Formula & Functional & Cell volume [Å³] & Number of formula units Z \\
\hline
braunite Mn₇SiO₁₂ & r²SCAN+U & 1682 & 8 \\